Simulation summary

| formula | symmetry | method | remark | heat of formation [eV atom⁻¹] |
|---|---|---|---|---|
| Ba4Ag | Pm-3m | r²SCAN+D3(BJ)-ATM | - | -0.05 |
| TiAu2Al | P4/mmm, No. 123 | r²SCAN-L | doubtful: it includes the strain energy of another functional's geometry | -0.37 |
| CrMnGaC | P-3m1, No. 164 | r2SCAN | - | -0.12 |
| LaAg5 | P6/mmm, No. 191 | HSE06 | - | -0.16 |
| PbSn3Se3S | Amm2, No. 38 | PET-OMat-S (machine-learned potential) | - | -0.46 |
| ZrAu6Ga | C2/m, No. 12 | r2SCAN | - | -0.28 |
| CsCoBr3 | C2/m, No. 12 | r²SCAN+U+rVV10 | - | -1.24 |
| KSrBi | F-43m, No. 216 | RPA@r²SCAN | - | -0.77 |